DFT results

With r²SCAN + spin-orbit coupling, we obtain for Sr3Ga2Sb4 [C2/c] a r2SCAN gap with the coupling of 0.22 eV.
Calculations on NbPdNiTe3 [P21/m] with r²SCAN+rVV10 yield a field gradient Vzz (Ni) of -3.36 ×10²¹ V/m², a field gradient's asymmetry (Ni) of 0.56, a quadrupole coupling size (Ni) of 13.2 MHz, a highest NQR line (Ni) of 6.92 MHz, a field gradient Vzz (Pd) of 3.35 ×10²¹ V/m² and a field gradient's asymmetry (Pd) of 0.19.